{"formula": "ScPtCu", "sg": "Cmcm, orthorhombic", "xc": "r2SCAN+rVV10", "volume of the conventional unit cell (Z = 4) [Å³]": 194.4}
{"formula": "TiPt2Se6", "sg": "R-3", "xc": "rev-vdW-DF2", "volume of the conventional unit cell (hexagonal axes, 27 atoms) [Å³]": 588.1}
{"formula": "Ba₁₂Sr₄Ca₇Mo₈O₄₅(BO₃)", "sg": "P1, triclinic", "xc": "HSE06", "volume of the conventional unit cell (80 atoms) [Å³]": 1167}
{"formula": "rutile SnO2", "sg": "P42/mnm", "xc": "PBE", "volume of the conventional unit cell (6 atoms) [Å³]": 76.99}
{"formula": "V₂FeNi₉", "sg": "Immm, orthorhombic", "xc": "N12", "volume of the conventional unit cell (Z = 2) [Å³]": 257.3}
{"formula": "YCoGa₃Ge", "sg": "Cmcm, orthorhombic", "xc": "r²SCAN", "volume of the conventional unit cell (Z = 4) [Å³]": 403.4, "volume per atom [Å³]": 16.81}
{"formula": "NaPo₆Te₂", "sg": "R3̄, rhombohedral", "xc": "r²SCAN", "volume of the conventional unit cell (hexagonal axes) [Å³]": 959.0, "number of formula units Z": 3}
{"formula": "Ca₂TlIO₆", "sg": "R3, rhombohedral", "xc": "SevenNet-0 (machine-learned potential)", "volume of the conventional unit cell (hexagonal axes, 30 atoms) [Å³]": 478.2}
{"formula": "Mg2STe", "sg": "P3m1", "xc": "PBEsol", "volume of the conventional unit cell [Å³]": 110.0, "number of atoms in the cell": 4}
{"formula": "ZnSnO₂", "sg": "Pm, monoclinic", "xc": "PBE", "volume of the conventional unit cell [Å³]": 190.5, "number of atoms in the cell": 12, "volume per atom [Å³]": 15.87}
{"formula": "Fe₁₄CoAl", "sg": "Cmmm, orthorhombic", "xc": "r²SCAN", "volume of the conventional unit cell [Å³]": 376.6, "number of formula units Z": 2, "volume per atom [Å³]": 11.77}
{"formula": "C₁₂H₈AuN₅O₃", "sg": "C2, monoclinic", "xc": "rVV10", "volume of the conventional unit cell (58 atoms) [Å³]": 657.0, "volume per atom [Å³]": 11.33}
{"formula": "Sc3PtBe3Si2", "sg": "P-62m", "xc": "r²SCAN", "volume of the conventional unit cell [Å³]": 134.3, "number of formula units Z": 1}
{"formula": "YZn₂Ge", "sg": "Amm2, orthorhombic", "xc": "r2SCAN+SOC", "volume of the conventional unit cell [Å³]": 298.1, "number of atoms in the cell": 16}
{"formula": "SnTe3", "sg": "P4/mmm", "xc": "LDA", "volume of the conventional unit cell (Z = 1) [Å³]": 124.2, "volume per atom [Å³]": 31.04}
{"formula": "MnVO₄", "sg": "Imma, orthorhombic", "xc": "r2SCAN+U", "volume of the conventional unit cell [Å³]": 268.8, "number of formula units Z": 4}